Computed values

YRhZn [Pnma]
functional: DFT-r2SCAN
states at the Fermi level per eV per atom of its element (Y 4d): 0.60
states at the Fermi level per eV per atom of its element (Rh 4d): 0.32
states at the Fermi level per eV per atom of its element (Zn 3d): 0.009

ZrZn [Pm$\bar{3}$m, cubic]
functional: DFT-r2SCAN
states at the Fermi level per eV per atom of its element (Zr 4d): 0.23
states at the Fermi level per eV per atom of its element (Zn 3d): 0.004

La$_{6}$CoIrAu$_{2}$ [P2$_{1}$/c, monoclinic]
functional: DFT-r2SCAN
states at the Fermi level per eV per atom of its element (La 5d): 1.13
states at the Fermi level per eV per atom of its element (La 4f): 0.11
states at the Fermi level per eV per atom of its element (Co 3d): 0.38
states at the Fermi level per eV per atom of its element (Ir 5d): 0.18
states at the Fermi level per eV per atom of its element (Au 5d): 0.046

Hf$_{2}$VFe$_{3}$ [R$\bar{3}$m, rhombohedral]
functional: DFT-r2SCAN
states at the Fermi level per eV per atom of its element (Hf 5d): 0.61
states at the Fermi level per eV per atom of its element (V 3d): 0.79
states at the Fermi level per eV per atom of its element (Fe 3d): 0.50

Y$_{6}$MgTe$_{8}$ [Fm$\bar{3}$m, cubic]
functional: r²SCAN+rVV10
states at the Fermi level per eV per atom of its element (Y 4d): 0.57
states at the Fermi level per eV per atom of its element (Te 5s): 0.004
states at the Fermi level per eV per atom of its element (Te 5p): 0.052

Sc$_{3}$IrO [Pm$\bar{3}$m, cubic]
functional: DFT-r2SCAN
states at the Fermi level per eV per atom of its element (Sc 3d): 1.19
states at the Fermi level per eV per atom of its element (Ir 5d): 0.55
states at the Fermi level per eV per atom of its element (O 2p): 0.019

Ba3PdIn [C2/m]
functional: DFT-r2SCAN
states at the Fermi level per eV per atom of its element (Ba 5d): 0.53
states at the Fermi level per eV per atom of its element (Pd 4d): 0.057
states at the Fermi level per eV per atom of its element (In 5s): 0.029
states at the Fermi level per eV per atom of its element (In 5p): 0.78

Nb$_{4}$MoSn$_{2}$Si [I4/mcm, tetragonal]
functional: DFT-r2SCAN
states at the Fermi level per eV per atom of its element (Nb 4d): 0.80
states at the Fermi level per eV per atom of its element (Mo 4d): 1.17
states at the Fermi level per eV per atom of its element (Sn 5s): 0.015
states at the Fermi level per eV per atom of its element (Sn 5p): 0.17
states at the Fermi level per eV per atom of its element (Si 3p): 0.10

Sr$_{2}$LaY [P4mm, tetragonal]
functional: DFT-r2SCAN
states at the Fermi level per eV per atom of its element (Sr 4d): 0.42
states at the Fermi level per eV per atom of its element (La 5d): 1.01
states at the Fermi level per eV per atom of its element (La 4f): 0.049
states at the Fermi level per eV per atom of its element (Y 4d): 0.60

Ca$_{3}$CuGa$_{3}$ [C2/m, monoclinic]
functional: DFT-r2SCAN
states at the Fermi level per eV per atom of its element (Ca 3d): 0.49
states at the Fermi level per eV per atom of its element (Cu 3d): 0.12
states at the Fermi level per eV per atom of its element (Ga 4s): 0.034
states at the Fermi level per eV per atom of its element (Ga 4p): 0.82

La$_{6}$Sb$_{5}$As [C2/m, monoclinic]
functional: r²SCAN+rVV10
states at the Fermi level per eV per atom of its element (La 5d): 0.058
states at the Fermi level per eV per atom of its element (La 4f): 0.016
states at the Fermi level per eV per atom of its element (Sb 5s): 0.00
states at the Fermi level per eV per atom of its element (Sb 5p): 0.062
states at the Fermi level per eV per atom of its element (As 4s): 0.00
states at the Fermi level per eV per atom of its element (As 4p): 0.036

CeYGa3 [Cmcm]
functional: DFT-r2SCAN
states at the Fermi level per eV per atom of its element (Ce 5d): 0.74
states at the Fermi level per eV per atom of its element (Ce 4f): 0.74
states at the Fermi level per eV per atom of its element (Y 4d): 0.68
states at the Fermi level per eV per atom of its element (Ga 4s): 0.009
states at the Fermi level per eV per atom of its element (Ga 4p): 0.18

CuIr2Te4 [Fd-3m]
functional: DFT-r2SCAN
states at the Fermi level per eV per atom of its element (Cu 3d): 0.25
states at the Fermi level per eV per atom of its element (Ir 5d): 0.54
states at the Fermi level per eV per atom of its element (Te 5s): 0.003
states at the Fermi level per eV per atom of its element (Te 5p): 0.66

Ba2Rh3IrSn4 [P-4m2]
functional: DFT-r2SCAN
states at the Fermi level per eV per atom of its element (Ba 5d): 0.48
states at the Fermi level per eV per atom of its element (Rh 4d): 0.63
states at the Fermi level per eV per atom of its element (Ir 5d): 0.49
states at the Fermi level per eV per atom of its element (Sn 5s): 0.051
states at the Fermi level per eV per atom of its element (Sn 5p): 0.51

YSc4Mg15 [P4/mmm]
functional: DFT-r2SCAN
states at the Fermi level per eV per atom of its element (Y 4d): 2.17
states at the Fermi level per eV per atom of its element (Sc 3d): 2.27

YTe$_{2}$ [C2/m, monoclinic]
functional: r²SCAN+rVV10
states at the Fermi level per eV per atom of its element (Y 4d): 0.080
states at the Fermi level per eV per atom of its element (Te 5s): 0.005
states at the Fermi level per eV per atom of its element (Te 5p): 0.11